Simulation summary

## La3Cu2AgIn3 [P-62m]
r²SCAN results
imaginary part of the interband dielectric function at 0.5 eV: 52
imaginary part of the interband dielectric function at 0.75 eV: 37
imaginary part of the interband dielectric function at 1 eV: 36
imaginary part of the interband dielectric function at 1.25 eV: 39
imaginary part of the interband dielectric function at 1.5 eV: 28
imaginary part of the interband dielectric function at 2 eV: 28

## Sr3Sn2N2 [I4/mmm]
r²SCAN results
imaginary part of the interband dielectric function at 0.5 eV: 18
imaginary part of the interband dielectric function at 0.75 eV: 14
imaginary part of the interband dielectric function at 1 eV: 11
imaginary part of the interband dielectric function at 1.25 eV: 5.4
imaginary part of the interband dielectric function at 1.5 eV: 3.4
imaginary part of the interband dielectric function at 2 eV: 3.5

## Ca3Ga2Sn2 [C2/m]
r²SCAN results
imaginary part of the interband dielectric function at 3 eV: 13
imaginary part of the interband dielectric function at 5 eV: 7.2

## Ba4PdAu [P4/mmm]
r²SCAN results
imaginary part of the interband dielectric function at 0.5 eV: 42
imaginary part of the interband dielectric function at 0.75 eV: 27
imaginary part of the interband dielectric function at 1 eV: 33
imaginary part of the interband dielectric function at 1.25 eV: 23
imaginary part of the interband dielectric function at 1.5 eV: 12
imaginary part of the interband dielectric function at 2 eV: 3.9

## Cu2ZrTe2Se [C2/m]
r²SCAN results
imaginary part of the interband dielectric function at 3 eV: 9.3
imaginary part of the interband dielectric function at 5 eV: 8.0

## Ca5Ir19P12 [P-62m]
r²SCAN results
imaginary part of the interband dielectric function at 3 eV: 14
imaginary part of the interband dielectric function at 5 eV: 9.6

## YMgPd4 [F-43m]
r²SCAN results
imaginary part of the interband dielectric function at 3 eV: 9.7
imaginary part of the interband dielectric function at 5 eV: 6.6

## Sc3RhIn3Ge2 [P-62m]
r²SCAN results
imaginary part of the interband dielectric function at 3 eV: 20
imaginary part of the interband dielectric function at 5 eV: 9.1